MoSI [F-43m]
functional: DFT-r2SCAN
volume of the conventional unit cell: 1148 Å³
number of atoms in the cell: 48

strontium molybdenum ruthenium oxide (Sr4MoRuO8) [Cmmm]
functional: DFT-PBE
cell volume (28 atoms): 394.1 Å³
volume per atom: 14.07 Å³